crystal, symmetry, theory, result
Rh2PdGe2, "P4/mbm, No. 127", r2SCAN, mean atoms-in-molecules (AIM) basin volume for Rh 15.5 Å3; mean atoms-in-molecules (AIM) basin volume for Pd 16.6 Å3; mean atoms-in-molecules (AIM) basin volume for Ge 12.4 Å3
CaAu2InAl, "P4/nmm, No. 129", r2SCAN, mean atoms-in-molecules (AIM) basin volume for Ca 14.8 Å3; mean atoms-in-molecules (AIM) basin volume for Au 31.6 Å3; mean atoms-in-molecules (AIM) basin volume for In 22.4 Å3; mean atoms-in-molecules (AIM) basin volume for Al 8.4 Å3
SrIrCu2, "R-3m, No. 166", r2SCAN, mean atoms-in-molecules (AIM) basin volume for Sr 19.9 Å3; mean atoms-in-molecules (AIM) basin volume for Ir 28.0 Å3; mean atoms-in-molecules (AIM) basin volume for Cu 16.0 Å3
V3Fe2Pt3, Immm, r2SCAN, mean atoms-in-molecules (AIM) basin volume for V 10.1 Å3; mean atoms-in-molecules (AIM) basin volume for Fe 11.6 Å3; mean atoms-in-molecules (AIM) basin volume for Pt 19.4 Å3
YHfZn4, Pmmm, r2SCAN, mean atoms-in-molecules (AIM) basin volume for Y 15.6 Å3; mean atoms-in-molecules (AIM) basin volume for Hf 16.6 Å3; mean atoms-in-molecules (AIM) basin volume for Zn 18.9 Å3
C14H15FeNO2, "P2_1, No. 4", r2SCAN+rVV10, mean atoms-in-molecules (AIM) basin volume for N 15.6 Å3; mean atoms-in-molecules (AIM) basin volume for H 6.1 Å3; mean atoms-in-molecules (AIM) basin volume for Fe 10.2 Å3; mean atoms-in-molecules (AIM) basin volume for C 9.7 Å3; mean atoms-in-molecules (AIM) basin volume for O 14.4 Å3
Sr2PtGeN, "P2_1/m, No. 11", r2SCAN, mean atoms-in-molecules (AIM) basin volume for Sr 19.7 Å3; mean atoms-in-molecules (AIM) basin volume for Pt 37.8 Å3; mean atoms-in-molecules (AIM) basin volume for Ge 18.9 Å3; mean atoms-in-molecules (AIM) basin volume for N 19.4 Å3
Mg2PdAg5, "Pbam, No. 55", r2SCAN, mean atoms-in-molecules (AIM) basin volume for Mg 6.0 Å3; mean atoms-in-molecules (AIM) basin volume for Pd 21.9 Å3; mean atoms-in-molecules (AIM) basin volume for Ag 20.4 Å3
CuAuSi, "Fmmm, No. 69", r2SCAN, mean atoms-in-molecules (AIM) basin volume for Cu 12.1 Å3; mean atoms-in-molecules (AIM) basin volume for Au 22.3 Å3; mean atoms-in-molecules (AIM) basin volume for Si 13.0 Å3
CoV2S4, "C2/m, No. 12", r2SCAN, mean atoms-in-molecules (AIM) basin volume for Co 10.4 Å3; mean atoms-in-molecules (AIM) basin volume for V 9.3 Å3; mean atoms-in-molecules (AIM) basin volume for S 21.1 Å3
Mg6Cu2In, "Immm, No. 71", r2SCAN, mean atoms-in-molecules (AIM) basin volume for Mg 8.8 Å3; mean atoms-in-molecules (AIM) basin volume for Cu 37.3 Å3; mean atoms-in-molecules (AIM) basin volume for In 50.2 Å3
Ba3Ga2SnO8, "P-3m1, No. 164", r2SCAN, mean atoms-in-molecules (AIM) basin volume for Ba 23.4 Å3; mean atoms-in-molecules (AIM) basin volume for Ga 8.7 Å3; mean atoms-in-molecules (AIM) basin volume for Sn 9.6 Å3; mean atoms-in-molecules (AIM) basin volume for O 14.9 Å3